Formula, Symmetry, Case, Functional, Remark, Result
trigonal NbW3S3Se5, P3m1, ε_biax = -2% in the (0001) plane, r2SCAN+D3(BJ), -, a 3.226 Å; lattice parameter c 25.57 Å; volumetric mass density 8.184 g/cm^3; ⟨dNN⟩ 2.481 Å; shortest Se–neighbor distance in the first coordination shell 2.516 Å; distance from selenium to the furthest atom in its first coordination sphere 2.525 Å
trigonal InAl3P3As, P3m1, -, GGA-PBEsol, -, ΔHf -0.4 eV/atom
orthorhombic Ti5Nb5Si6, Amm2, -, r2SCAN meta-GGA, -, volumetric mass density 5.82 g/cm^3
hexagonal Fe3AlSn2, P6/mmm, -, GGA-PBEsol, -, net magnetic moment μ 0.8 μB per atom
trigonal LaSc3Al8, P3m1, -, r2SCAN meta-GGA, -, ε′(633 nm) -1.7; imaginary permittivity ε″ at 633 nm 29
pyrophyllite dehydroxylate (Al2Si4O11), -, n-type carriers, r2SCAN + spin-orbit coupling, -, "S (900 K, doping 1e+18 cm⁻³) -550 μV/K; S (900 K, doping 1e+19 cm⁻³) -353 μV/K; S (900 K, doping 1e+20 cm⁻³) -169 μV/K"
Fd-3m Ti2C(111) on P-6m2 InSe(0001), -, -, r2SCAN+rVV10 with HSE06 band edges, this method failed a lab check: a barrier's change between two metals on one substrate, ΦBn 0.704 eV; ΦBp 0.397 eV
Sc4TiIr5, P4/mmm, "(110) surface, 4.4 Å film", PBEsol+DMFT, -, largest lasting magnetic moment of any d shell in the paramagnetic regime 0.107 μ_B; maximum short-time (τ = 0) d-shell moment 1.549 μ_B; effective mass enhancement 1.037
cubic ordered Mg0.75Zn0.25Se, P-43m, "substitutional Li impurity at the Mg site, growth conditions giving the lowest defect formation energy", r2SCAN+rVV10 with HSE06 band edges, further charges may be stable, charge-state +1 formation energy (EF at the VB maximum) 1.25 eV; charge-state 0 formation energy (EF at the VB maximum) 0.99 eV; charge-state -1 formation energy (EF at the VB maximum) 1.88 eV
monoclinic Li2P2Se6, C2/m, -, r2SCAN meta-GGA, -, valence-band hole effective mass at an angle of 12° to the reciprocal axis c* 0.59 m_0; hole eff. mass (b direction) 0.95 m_0; m* of holes at 12° from the a-axis 1.9 m_0
rhombohedral stannum indium sulfide, R3m, -, r2SCAN meta-GGA, -, density of states effective mass for electrons 0.16 m_0; effective DOS Nc (T = 300 K) 1.6e+18 cm^-3; E_CB2 − E_CB1 0.69 eV; effective mass (holes) 2.5 m_0; hole DOS effective mass 12 m_0; effective DOS Nv (T = 300 K) 9.9e+20 cm^-3
NaLiPu2Br8, P2/m, -, r2SCAN+U, -, magnitude of the Li quadrupole coupling constant 0.086 MHz; highest Li NQR frequency 0.043 MHz
rhombohedral Cs4CaMg3F12, R-3m, n-type carriers, r2SCAN + spin-orbit coupling, -, max. power factor/τ (T = 300 K) 2.8 ×10¹⁰ W/(m K² s); max. power factor/τ (T = 600 K) 7.8 ×10¹⁰ W/(m K² s); max. power factor/τ (T = 900 K) 14 ×10¹⁰ W/(m K² s)
LuY7O12, I212121, -, r2SCAN meta-GGA, -, frequency of the highest phonon mode 622 1/cm; maximum longitudinal phonon frequency at the Gamma point 622 1/cm; average phonon wavenumber 320 1/cm; Debye temperature from the mean phonon frequency 613 K; width of the largest phonon bandgap 28 1/cm; zero-point energy 59.4 meV per atom
fergusonite dysprosium niobate, -, T = 300 K, r2SCAN meta-GGA, -, lattice thermal conductivity 5.0 W/(m·K); lattice contribution to thermal conductivity in the isotopically pure limit 5.0 W/(m·K); phonon thermal conductivity for a grain size of 100 nm 3.7 W/(m·K); thermal diffusivity α (lattice only) 1.9 mm²/s; CV per unit volume 2.57 MJ/(m³ K); heat-capacity-weighted anharmonic phonon linewidth as a percentage of frequency 2.4
cubic YCu7O12, Im-3, -, r2SCAN meta-GGA, -, calculated smallest direct gap 0.66 eV